Calculated properties

MoTaN (space group P4/nmm) by HSE => cell volume V (Z = 2) 73.06 Å³
Ga3Fe13 (space group Amm2) by r²SCAN => cell volume (Z = 2) 387.5 Å³
V2Cu5O8 (space group P-4) by r2SCAN+U => unit cell volume (15 atoms) 183.3 Å³, volume per atom 12.22 Å³
Li2SnS3 (space group C2/c) by r²SCAN => conventional cell volume (48 atoms) 876.0 Å³
NbAt2Cl2 (space group Immm) by r2SCAN+rVV10 => unit cell volume (Z = 4) 624.8 Å³
BaNa2GeSSe3 (space group Cm) by r²SCAN => unit cell volume (16 atoms) 431.2 Å³
Sn3AsTe2 (space group P-3m1) by r2SCAN+rVV10 => unit cell volume (6 atoms) 170.5 Å³
ZnCo2S4 (space group Fd-3m) by GGA-PBE => unit cell volume 893.2 Å³, number of atoms in the cell 56
PtNa2Br6 (space group R-3) by HSE06+D3(BJ) => volume of the conventional unit cell (hexagonal axes, Z = 3) 715.0 Å³
Zr4Hf13C8 (space group P3m1) by r²SCAN => unit cell volume 415.5 Å³, number of formula units Z 1
C14H12ClNO (space group Pc) by r2SCAN+rVV10 => conventional cell volume 553.3 Å³, number of formula units Z 2
In3Pd12Mo (space group P4/mmm) by r²SCAN => unit-cell volume (16 atoms) 251.0 Å³
KCd2InS4 (space group I-42m) by r²SCAN (remark: doubtful: it relaxed to a cell whose proportions differ from the given one's by over 8%) => cell volume 427.9 Å³, number of atoms in the cell 16, volume per atom 26.74 Å³
GaInSbN (space group P4/nmm) by GAM => cell volume V 186.0 Å³, number of atoms in the cell 8
PtW (space group Amm2) by OFR2 => cell volume 182.7 Å³, number of formula units Z 6
Ga2Pd3Ba (space group P6/mmm) by GGA-PBEsol => cell volume V (Z = 1) 112.1 Å³